DFT results

| Crystal | Space group | Case | Theory | Remark | Result |
|---|---|---|---|---|---|
| triclinic C₁₄H₁₆N₂O₈Zn | P1̄ | electrons as charge carriers | HSE06 with spin–orbit coupling | - | Seebeck coefficient at 900 K and a carrier concentration of 1e+18 cm⁻³ -703 uV/K; Seebeck coefficient at 900 K and a carrier concentration of 1e+19 cm⁻³ -505 uV/K; Seebeck coefficient at 900 K and a carrier concentration of 1e+20 cm⁻³ -306 uV/K; Seebeck coefficient at 900 K and a carrier concentration of 1e+21 cm⁻³ -103 uV/K |
| tetragonal tungsten silicide | I4/mmm | p-type carriers | r2SCAN with spin–orbit coupling | The undoped crystal's own electrons and holes change the coefficient by 10 μV/K or more up to 10²⁰ per cm³ at 300 K, up to 10²¹ at 600 K and up to 10²¹ at 900 K, and the second set's often at heavier doping and lower temperature too. Those values, of which some even have their sign reversed, hang on the overlap, and on giving electrons and holes the same relaxation time. HSE06 gives these bands no gap | Seebeck coefficient at 900 K and a carrier concentration of 1e+18 cm⁻³ 0 uV/K; Seebeck coefficient at 900 K and a carrier concentration of 1e+19 cm⁻³ 0 uV/K; Seebeck coefficient at 900 K and a carrier concentration of 1e+20 cm⁻³ 1 uV/K; Seebeck coefficient at 900 K and a carrier concentration of 1e+21 cm⁻³ 11 uV/K |
| SrSb2F12 | P-1 | holes | HSE06 with spin–orbit coupling | The holes are so heavy that they may hop rather than move in bands, which the calculation assumes | Seebeck coefficient at 900 K and a carrier concentration of 1e+18 cm⁻³ 910 uV/K; Seebeck coefficient at 900 K and a carrier concentration of 1e+19 cm⁻³ 712 uV/K; Seebeck coefficient at 900 K and a carrier concentration of 1e+20 cm⁻³ 514 uV/K; Seebeck coefficient at 900 K and a carrier concentration of 1e+21 cm⁻³ 316 uV/K |
| hexagonal CaCdSn | P6̄2m | electrons as charge carriers | HSE06 with spin–orbit coupling | - | Seebeck coefficient at 900 K and a carrier concentration of 1e+18 cm⁻³ -87 uV/K; Seebeck coefficient at 900 K and a carrier concentration of 1e+19 cm⁻³ -89 uV/K; Seebeck coefficient at 900 K and a carrier concentration of 1e+20 cm⁻³ -100 uV/K; Seebeck coefficient at 900 K and a carrier concentration of 1e+21 cm⁻³ -79 uV/K |
| BaSbO2Cl | Cmcm | holes | r2SCAN with spin–orbit coupling | - | Seebeck coefficient at 900 K and a carrier concentration of 1e+18 cm⁻³ 770 uV/K; Seebeck coefficient at 900 K and a carrier concentration of 1e+19 cm⁻³ 572 uV/K; Seebeck coefficient at 900 K and a carrier concentration of 1e+20 cm⁻³ 373 uV/K; Seebeck coefficient at 900 K and a carrier concentration of 1e+21 cm⁻³ 176 uV/K |
| orthorhombic Al₄GeS₇ | Pmn2₁ | p-type carriers | HSE06 with spin–orbit coupling | - | Seebeck coefficient at 900 K and a carrier concentration of 1e+18 cm⁻³ 790 uV/K; Seebeck coefficient at 900 K and a carrier concentration of 1e+19 cm⁻³ 591 uV/K; Seebeck coefficient at 900 K and a carrier concentration of 1e+20 cm⁻³ 392 uV/K; Seebeck coefficient at 900 K and a carrier concentration of 1e+21 cm⁻³ 189 uV/K |
| monoclinic As₂H₃LiO₇ | C2/m | p-type carriers | r2SCAN with spin–orbit coupling | The holes are so heavy that they may hop rather than move in bands, which the calculation assumes | Seebeck coefficient at 900 K and a carrier concentration of 1e+18 cm⁻³ 906 uV/K; Seebeck coefficient at 900 K and a carrier concentration of 1e+19 cm⁻³ 708 uV/K; Seebeck coefficient at 900 K and a carrier concentration of 1e+20 cm⁻³ 510 uV/K; Seebeck coefficient at 900 K and a carrier concentration of 1e+21 cm⁻³ 312 uV/K |
| monoclinic BaF₂O₅TeW | P2₁/c | p-type carriers | r2SCAN with spin–orbit coupling | - | Seebeck coefficient at 900 K and a carrier concentration of 1e+18 cm⁻³ 729 uV/K; Seebeck coefficient at 900 K and a carrier concentration of 1e+19 cm⁻³ 530 uV/K; Seebeck coefficient at 900 K and a carrier concentration of 1e+20 cm⁻³ 332 uV/K; Seebeck coefficient at 900 K and a carrier concentration of 1e+21 cm⁻³ 136 uV/K |
| CaLaAl3O7 | P21 | electrons | HSE06 with spin–orbit coupling | - | Seebeck coefficient at 900 K and a carrier concentration of 1e+18 cm⁻³ -549 uV/K; Seebeck coefficient at 900 K and a carrier concentration of 1e+19 cm⁻³ -352 uV/K; Seebeck coefficient at 900 K and a carrier concentration of 1e+20 cm⁻³ -166 uV/K |
| orthorhombic ordered CdTe₀.₂₅Se₀.₇₅ | Pmm2 | electrons as charge carriers | HSE06 with spin–orbit coupling | - | Seebeck coefficient at 900 K and a carrier concentration of 1e+18 cm⁻³ -359 uV/K; Seebeck coefficient at 900 K and a carrier concentration of 1e+19 cm⁻³ -177 uV/K |
| orthorhombic CuInSTe | I2₁2₁2₁ | electrons as charge carriers | r2SCAN with spin–orbit coupling | The undoped crystal's own electrons and holes change the coefficient by 10 μV/K or more up to 10¹⁸ per cm³ at 600 K and up to 10¹⁹ at 900 K, and the second set's often at heavier doping and lower temperature too. Those values hang on the gap, and on giving electrons and holes the same relaxation time. r2SCAN usually makes a gap too narrow. HSE06 gives these bands a gap of 0.71 eV | Seebeck coefficient at 900 K and a carrier concentration of 1e+18 cm⁻³ -100 uV/K; Seebeck coefficient at 900 K and a carrier concentration of 1e+19 cm⁻³ -131 uV/K; Seebeck coefficient at 900 K and a carrier concentration of 1e+20 cm⁻³ -104 uV/K |
| AgCd2AlSe4 | I-42m | holes | HSE06 with spin–orbit coupling | - | Seebeck coefficient at 900 K and a carrier concentration of 1e+18 cm⁻³ 756 uV/K; Seebeck coefficient at 900 K and a carrier concentration of 1e+19 cm⁻³ 558 uV/K; Seebeck coefficient at 900 K and a carrier concentration of 1e+20 cm⁻³ 362 uV/K; Seebeck coefficient at 900 K and a carrier concentration of 1e+21 cm⁻³ 180 uV/K |
| rhombohedral Ba₃IrLaO₆ | R3̄c | electrons as charge carriers | r2SCAN with spin–orbit coupling | - | Seebeck coefficient at 900 K and a carrier concentration of 1e+18 cm⁻³ -684 uV/K; Seebeck coefficient at 900 K and a carrier concentration of 1e+19 cm⁻³ -486 uV/K; Seebeck coefficient at 900 K and a carrier concentration of 1e+20 cm⁻³ -289 uV/K; Seebeck coefficient at 900 K and a carrier concentration of 1e+21 cm⁻³ -105 uV/K |
| Sc2Ti2O7 | C2/m | holes | HSE06 with spin–orbit coupling | - | Seebeck coefficient at 900 K and a carrier concentration of 1e+18 cm⁻³ 841 uV/K; Seebeck coefficient at 900 K and a carrier concentration of 1e+19 cm⁻³ 642 uV/K; Seebeck coefficient at 900 K and a carrier concentration of 1e+20 cm⁻³ 444 uV/K; Seebeck coefficient at 900 K and a carrier concentration of 1e+21 cm⁻³ 250 uV/K |
| tetragonal Ag₂BGaO₄ | I4̄ | p-type carriers | r2SCAN with spin–orbit coupling | The undoped crystal's own electrons and holes change the coefficient by 10 μV/K or more up to 10¹⁸ per cm³ at 600 K and up to 10¹⁹ at 900 K, and the second set's often at heavier doping and lower temperature too. Those values, of which some even have their sign reversed, hang on the gap, and on giving electrons and holes the same relaxation time. r2SCAN usually makes a gap too narrow. HSE06 gives these bands a gap of 2.03 eV | Seebeck coefficient at 900 K and a carrier concentration of 1e+18 cm⁻³ -382 uV/K; Seebeck coefficient at 900 K and a carrier concentration of 1e+19 cm⁻³ 348 uV/K; Seebeck coefficient at 900 K and a carrier concentration of 1e+20 cm⁻³ 473 uV/K; Seebeck coefficient at 900 K and a carrier concentration of 1e+21 cm⁻³ 278 uV/K |
| trigonal As₂O₆Pb | P3̄1m | electrons as charge carriers | r2SCAN with spin–orbit coupling | - | Seebeck coefficient at 900 K and a carrier concentration of 1e+18 cm⁻³ -513 uV/K; Seebeck coefficient at 900 K and a carrier concentration of 1e+19 cm⁻³ -318 uV/K; Seebeck coefficient at 900 K and a carrier concentration of 1e+20 cm⁻³ -142 uV/K |